1. Ti2CoN2 (No. 139): r²SCAN (remark: doubtful; another spin order may be lower) total magnetic moment per formula unit 0.76 μB
2. UAsTe (P4/nmm): r²SCAN magnetic moment 2.54 μB per formula unit
3. VSnGe (No. 153): BLYP magnetic moment 0.31 μB/formula unit
4. Rb4SnO4 (P-1): r²SCAN net moment per formula unit 0.00 μB
5. RbNa3O2 (No. 129): r²SCAN net magnetic moment 0.00 μB per formula unit
6. SrGa2Ge2O8 (No. 14): HSE06 net magnetic moment 0.00 μB per formula unit
7. ZrSnO4 (No. 13): r²SCAN magnetic moment 0.00 μB per formula unit
8. Bi2GeTe4 (No. 166): vdW-DF3-opt2 magnetic moment 0.00 μB per formula unit
9. VSnS4 (No. 12): LDA magnetic moment 0.32 μB per formula unit
10. Li5B6C6 (No. 162): r²SCAN total magnetic moment per formula unit 0.00 μB
11. Sr2IrAl (No. 160): r²SCAN magnetic moment per formula unit 0.00 μB
12. CrFeGe (No. 189): PBE+rVV10L (remark: other calculations of this phase find no net moment) net moment 2.76 μB/formula unit
13. Dy9B5S21 (No. 146): r²SCAN (remark: 4f moments left out) net moment per formula unit 0.00 μB
14. Cu2CrO5 (No. 12): r2SCAN+U (remark: the magnetic order is undecided) magnetic moment 0.00 μB/formula unit
15. SrGa2Si2O8 (No. 62): r²SCAN total spin moment 0.00 μB per formula unit
16. SrCaCuSi (No. 160): r2SCAN+rVV10 (remark: the magnetic order is undecided) total spin moment 0.49 μB per formula unit
17. Y4RuIn2 (No. 12): r²SCAN total magnetic moment per formula unit 0.00 μB
18. BaPt (No. 194): r2SCAN+rVV10 total spin moment 0.00 μB per formula unit
19. Mn2NiSSe2 (No. 156): PBEsol (remark: another spin order may be lower) total magnetic moment 7.77 μB per formula unit
20. La6Co2In (Immm): r²SCAN net moment 0.00 μB/formula unit
21. Ag2PdBr4 (P21/c): r2SCAN+rVV10 magnetic moment per formula unit 0.00 μB
22. Al4As2O9 (Pbam): r²SCAN net magnetic moment 0.00 μB/formula unit
23. GeSi3 (No. 122): r2SCAN+rVV10 total moment μ_tot 0.00 μB per formula unit
24. UFe2Ge2 (No. 139): PBEsol+SOC (remark: doubtful) total magnetic moment per formula unit 0.01 μB